Simulation summary

compound & functional & remark & result \\
\hline
film of Ni$_{2}$Ge on BAs(110) & r2SCAN with HSE06 band edges & this method failed a lab check: a barrier's change between two contacts on one III–V crystal; this method failed a lab check: a barrier's change between two nitrides or other such compounds on Si or Ge & Φ$_{Bn}$ 1.33 eV; Φ$_{Bp}$ 0.43 eV \\
Rh(100)/Sr$_{3}$BiN(100) stack, fit 2 & r2SCAN+rVV10 with HSE06 band edges & this method failed a lab check: a barrier's change between two metals on one substrate & Φ$_{Bn}$ 0.282 eV \\
Mo(110)/AgAlTe$_{2}$(110) stack & r2SCAN+rVV10 with HSE06 band edges & this method failed a lab check: a barrier's change between two metals on one substrate & Φ$_{Bn}$ 0.78 eV; Φ$_{Bp}$ 1.19 eV \\
Ag(111)–ML WSSe (Se side down) interface & r2SCAN+rVV10 with HSE06 band edges & this method failed a lab check: a barrier's change between two contacts, against spectra & Φ$_{Bn}$ 0.720 eV; Φ$_{Bp}$ 1.21 eV \\